Calculated properties

Task: estimate the rSCAN result for A15 Nb3Au.
Answer: unit-cell volume (Z = 2) 143.5 Å³